Computed values

r2SCAN gives CuAl2-type Zr2Rh a Fermi velocity of 2.65 10⁵ m/s.
r2SCAN predicts that tetragonal Pd3As [I-4] has a Fermi velocity of 3.26 10⁵ m/s.
r2SCAN gives hexagonal Sc5Al3 [P63/mcm] a Fermi velocity of 1.61 10⁵ m/s.
r2SCAN predicts that orthorhombic LaPt [Cmcm] has a Fermi velocity of 6.05 10⁵ m/s.
r2SCAN gives tetragonal TiAu4 [I4/m] a Fermi velocity of 3.34 10⁵ m/s.